Computed values

compound & space group & theory & result \\
\hline
LuScCS & R3m, No. 160 & hybrid DFT (HSE06) & unit-cell volume (hexagonal axes, Z = 3) 196.3 Å³ \\
YOCl & Pmmn, No. 59 & optB86b-vdW & unit-cell volume 131.3 Å³; number of formula units Z 2 \\
IrAgCu₃ & Cm, No. 8 & hybrid DFT (HSE06) & unit-cell volume (Z = 2) 136.0 Å³ \\
BaAgZn₂Ga & Imm2, No. 44 & r2SCAN+SOC & unit-cell volume (10 atoms) 225.9 Å³; volume per atom 22.59 Å³ \\
Rb₃Pm₂TmSe₆ & C2/m, No. 12 & r2SCAN+rVV10 & unit-cell volume (24 atoms) 741.1 Å³; volume per atom 30.88 Å³ \\
Rb₂Co₃O₄ & C2/c, No. 15 & PBE+U & unit-cell volume 577.4 Å³; number of formula units Z 4 \\
Cs₄Li₂PBi & Amm2, No. 38 & DFT (r2SCAN) & unit-cell volume (16 atoms) 649.2 Å³; volume per atom 40.58 Å³ \\
cubic TiS₂ & - & GFN1-xTB (tight binding) & unit-cell volume 901.1 Å³; number of atoms in the cell 48; volume per atom 18.77 Å³ \\
Zn₃S₂Te & P3m1, No. 156 & PET-OMAD-S (machine-learned potential) & unit-cell volume 131.9 Å³; number of atoms in the cell 6; volume per atom 21.99 Å³ \\
t-HfO₂ & - & PW91 & unit-cell volume 67.74 Å³; number of atoms in the cell 6; volume per atom 11.29 Å³ \\
ZrTaNbSb & I4/mmm & SOGGA & unit-cell volume 306.9 Å³; number of formula units Z 4; volume per atom 19.18 Å³ \\
Pt₃IrGe₄ & C2/m, No. 12 & MACE-MPA-0 (machine-learned potential) & unit-cell volume (16 atoms) 272.0 Å³ \\